DFT results

Compound & Symmetry & Method & D_calc [g/cm³] & Energy relative to competing phases [meV/atom] & E_coh [eV per atom] & Density of states at the Fermi level [per eV per atom] \\
\hline
SrRh3Si2 & Imma & r²SCAN & 7.61 & -66 & 5.53 & 0.34 \\